Computed values

formula; symmetry; observed; theory; result
Ba₂P₂TeO₉; #2; -; DFT (r2SCAN); average linear TEC at T = 1000 K 13.6 ppm/K
La-Rh-In compound LaRhIn; #189; -; DFT (r2SCAN); "average linear TEC at T = 100 K 12.3 ppm/K; average linear TEC at T = 200 K 13.9 ppm/K; average linear TEC at room temperature 14.2 ppm/K; average linear TEC at T = 400 K 14.3 ppm/K; average linear TEC at T = 500 K 14.4 ppm/K; average linear TEC at T = 700 K 14.5 ppm/K"
chalcopyrite ZnGeP₂; -; linear thermal expansion coefficient = 5 10⁻⁶/K (tetragonal, single crystal, along c); DFT (r2SCAN); "average linear TEC at T = 100 K 2.2 ppm/K; average linear TEC at T = 200 K 5.2 ppm/K; average linear TEC at room temperature 6.4 ppm/K; average linear TEC at T = 400 K 6.9 ppm/K; average linear TEC at T = 500 K 7.2 ppm/K; average linear TEC at T = 700 K 7.4 ppm/K"
magnesium oxide MgO; -; linear thermal expansion coefficient = 13.5 10⁻⁶/K (average); DFT (r2SCAN); "average linear TEC at T = 100 K 2.4 ppm/K; average linear TEC at T = 200 K 7.9 ppm/K; average linear TEC at room temperature 10.7 ppm/K; average linear TEC at T = 400 K 12.1 ppm/K; average linear TEC at T = 500 K 12.8 ppm/K; average linear TEC at T = 700 K 13.5 ppm/K"
tetragonal Fe₃B; #82; -; DFT (r2SCAN); "average linear TEC at T = 100 K 4.5 ppm/K; average linear TEC at T = 200 K 8.4 ppm/K; average linear TEC at room temperature 10.0 ppm/K; average linear TEC at T = 400 K 10.8 ppm/K; average linear TEC at T = 500 K 11.1 ppm/K; average linear TEC at T = 700 K 11.5 ppm/K"